Simulation summary

Formula, Space group, Functional, ΔE_f [eV/atom]
In8SbAs7, "F-43m, #216", r2SCAN+rVV10, -0.3
thallium(III) selenide (Tl2Se3), "C2/c, #15", r²SCAN, -0.3
UAgTl2S4, "P2/m, #10", r2SCAN+rVV10, -0.9
BiAsO3, "P21/c, #14", r²SCAN, -1.3